hexagonal titania (No. 194) by r2SCAN+rVV10 -> cell volume V 67.20 Å³, number of formula units Z 2
hexagonal Zn$_3$Au$_2$Rb (No. 191) by DFT-r2SCAN -> cell volume V 127.9 Å³, number of formula units Z 1
tetragonal Ac$_2$ZnO$_4$ (No. 139) by DFT-r2SCAN -> cell volume V 208.7 Å³, number of atoms in the cell 14
tetragonal V2MoCr (P4/mmm, no. 123) by SevenNet-0 (machine-learned potential) -> cell volume V 53.83 Å³, number of atoms in the cell 4
PtHg2 (P4/mmm) by OFR2 -> cell volume V (Z = 1) 65.73 Å³
zinc-blende cadmium(II) selenide (No. 216) by bond-order (force field) -> cell volume V (Z = 4) 220.8 Å³
cubic Na$_2$CsSb (No. 225) by MACE-MPA-0 (machine-learned potential) -> cell volume V 527.6 Å³, number of atoms in the cell 16
orthorhombic Au$_2$Li$_2$Mg$_6$Ba (No. 38) by DFT-r2SCAN -> cell volume V 514.6 Å³, number of atoms in the cell 22
monoclinic BiAgO$_2$ (No. 12) by DFT-r2SCAN -> cell volume V (Z = 4) 295.4 Å³
rhombohedral GaLaSe$_3$ (No. 167) by PET-OMAD-S (machine-learned potential) -> cell volume V (hexagonal axes) 722.9 Å³, number of formula units Z 6
cubic Co$_2$FeTi (No. 221) by DFT-r2SCAN -> cell volume V 198.1 Å³, number of formula units Z 4
trigonal AlIn$_2$PSb$_2$ (No. 156) by DFT-PBEsol -> cell volume V 177.3 Å³, number of formula units Z 1